Computed values

## rhombohedral potassium rhodium telluride KRhTe2 in R-3m, #166
r2SCAN results
unit cell volume (hexagonal axes): 338.1 Å³
number of atoms in the cell: 12
volume per atom: 28.17 Å³

## Y3In5 in Cmmm
r2SCAN results
unit cell volume (16 atoms): 410.2 Å³